First-principles data

Within HSE06, ordered Ba0.5Sr0.25Ca0.25Se (P2/m) is found to have a computed band gap of 2.8 eV.

Within r²SCAN, Ho5Ir3 (P63/mcm) is found to have an electrons per atom (filled shells, Ho 5d) of 2.0, a band centre from the Fermi level (filled shells, Ho 5d) of -2.60 eV, an electrons per atom (filled shells, Ir 5d) of 8.1 and a band centre from the Fermi level (filled shells, Ir 5d) of -2.71 eV.

the (001) La2Ni2Al surface (C2/c) (top layer a half layer of Al, then La) was studied in r²SCAN, where its work function equals 2.9 eV.

Within r²SCAN, AgPbAsO4 (P-1) is found to have an electrons per atom (filled shells, As 4s) of 0.5, a band centre from the valence band top (filled shells, As 4s) of -9.27 eV, an electrons per atom (filled shells, As 4p) of 1.2, a band centre from the valence band top (filled shells, As 4p) of -5.51 eV, an electrons per atom (filled shells, O 2p) of 5.0 and a band centre from the valence band top (filled shells, O 2p) of -3.37 eV.

LiUBrF4 (C2/m) was studied in r²SCAN+U, where its nearest neighbours (Li–F) equals 1.83 Å, its nearest neighbours (U–F) equals 2.12 Å and its nearest neighbours (U–Br) equals 2.93 Å.

Within r²SCAN, a film of ScNiGa2 on InP (001) is found to have an interface energy of 0.11 J/m².

GeAs4Te7 (P-3m1) was studied in vdW-DF-cx, where its density equals 6.48 g/cm³ and its energy above competing phases equals 0 meV/atom.

Within r²SCAN+rVV10, NdFeTe3 (P4/nmm) is found to have a density of 6.72 g/cm³, an energy above competing phases of 91 meV/atom and a states at Fermi level of 0.23 per eV per atom.

CuRhSe4 (C2/m) was studied in r²SCAN, where its unscreened plasma energy of free electrons equals 2.66 eV, its least unscreened plasma energy over polarisations equals 1.96 eV, its lowest plasmon equals 20.31 eV, its plasmonic quality −ε1/ε2 at 633 nm equals 0.21, its sunlight absorbed by an opaque piece equals 42 % and its daylight through a 10 nm film equals 22 %.

Within r²SCAN, Mg4In2Ga (Immm) is found to have a plasma frequency of 5.93 eV, a rms Fermi velocity of 10.8 ×10⁵ m/s, a resistivity times mean free path of 16.3 ×10⁻¹⁶ Ω m², a lowest plasma frequency of 3.23 eV, a highest plasma frequency of 7.56 eV and a resistivity times mean free path along best axis of 11.0 ×10⁻¹⁶ Ω m².

Within r²SCAN, ZrNi4Ag (F-43m) is found to have a volume of 13 Å³/atom.

NaLiPtF6 (P-31c) was studied in HSE06, where its computed band gap equals 4.9 eV.

Within r²SCAN+rVV10, ordered CuGa0.5Al0.5Te2 (I-4) is found to have a density of 5.64 g/cm³, an energy above competing phases of 1 meV/atom and a cohesive energy of 3.47 eV/atom.

Within r²SCAN, K2Na3OsO6 (C2/m) is found to have a Neel temperature of 25 K, a mean field temperature of 35 K, a Curie Weiss temperature of -1.9 K, a magnon bandwidth of 27 meV, a fastest magnon speed of 9.9 km/s and a slowest magnon speed of 3.4 km/s.

Tl2Nb4O11 (P21/m) was studied in r²SCAN, where its density equals 5.61 g/cm³, its energy above competing phases equals 17 meV/atom and its cohesive energy equals 6.15 eV/atom.

Within r²SCAN, Fe5Ni3 (Cmmm) is found to have an energy of formation of 0.0 eV/atom.

Within r²SCAN, IrCu2Al4 (Cmmm) is found to have an absorption of a small sphere in water (400 to 700 nm) of 11 μm²/μm³ and an absorption of a small sphere in water (700 to 1350 nm) of 7.3 μm²/μm³.

Pt2AuS4 (P2/m) was studied in r²SCAN, where its mean Bader basin volume (Pt) equals 16.9 Å³, its mean Bader basin volume (Au) equals 22.8 Å³ and its mean Bader basin volume (S) equals 19.6 Å³.

TbIr2Si2 (I4/mmm) was studied in r²SCAN, where its resistivity rise at 300 K equals 0.38 % per K, its resistivity at 77 K equals 2.9 μΩ cm, its resistivity of 8nm wire along best of three axes at 300 K equals 22 μΩ cm, its current weighted mean free path at 300 K equals 10 nm, its Drude lifetime at 300 K equals 13 fs and its electronic thermal conductivity by Wiedemann Franz at 300 K equals 39 W/(m K).

HgGe4Br8 (C2/m) was studied in r²SCAN+rVV10, where its electrons per atom (filled shells, Hg 5d) equals 10, its band centre from the valence band top (filled shells, Hg 5d) equals -4.18 eV, its electrons per atom (filled shells, Ge 4s) equals 2.0, its band centre from the valence band top (filled shells, Ge 4s) equals -6.63 eV, its electrons per atom (filled shells, Ge 4p) equals 1.7 and its electrons per atom (filled shells, Br 4p) equals 5.2.

Within PBEsol, Sc3TiO (Pm-3m) (on the lattice of Sc3SnO) is found to have a density of states within about 0.2 eV of the Fermi level of 1.301 states/eV per atom and a spin polarisation near the Fermi level of -8.27 %.

PdPt5Cu4 (P2/m) was studied in HSE06, where its energy of mixing from Pt3Cu2 and Pd3Cu2 in the R-3m structure equals -17.62 meV/atom.

Within r²SCAN, Tl2UO2(PO4)2 (P-1) is found to have a mean Bader charge (Tl) of 1.34 e, a mean Bader charge (U) of 3.09 e, a mean Bader charge (P) of 3.86 e and a mean Bader charge (O) of -1.35 e.

Electrons in BeSO4 (I-4) was studied in HSE06 with spin–orbit coupling, where its Seebeck coefficient at 300 K (doping 1e+18 per cm³) equals -424 μV/K, its Seebeck coefficient at 300 K (doping 1e+19 per cm³) equals -232 μV/K and its Seebeck coefficient at 300 K (doping 1e+20 per cm³) equals -79 μV/K.

SrMg2InO (P4/mmm) was studied in OFR2 (remark: doubtful: it includes the strain energy of another functional's geometry), where its energy of formation equals -1.0 eV/atom.

Within r²SCAN, Sr3In3Al (C2/m) is found to have a mean Bader charge (Sr) of 1.32 e, a mean Bader charge (In) of -1.28 e and a mean Bader charge (Al) of -0.13 e.

NiUSe3 (Pnma) was studied in r²SCAN, where its nearest neighbours (Ni–Se) equals 2.37 Å and its nearest neighbours (U–Se) equals 2.91 Å.

Zn7Ga3 (P-1) was studied in r²SCAN, where its states at the Fermi level per eV per atom of its element (Zn 3d) equals 0.009, its states at the Fermi level per eV per atom of its element (Ga 4s) equals 0.064 and its states at the Fermi level per eV per atom of its element (Ga 4p) equals 0.35.

Within HSE06, Ba2Ag2SeS2 (C2/m) is found to have a computed band gap of 1.9 eV.

Within HSE06 with spin–orbit coupling, ordered Mg0.25Cd0.75O (Cmmm) is found to have a undoped Seebeck coefficient with scattering by density of states (900 K) of -714 μV/K.

Si2H2Cl4 (P21/c) was studied in LDA, where its computed smallest direct gap equals 4.301 eV.

CuInSn (R3m) was studied in r²SCAN, where its energy of formation equals 0.2 eV/atom.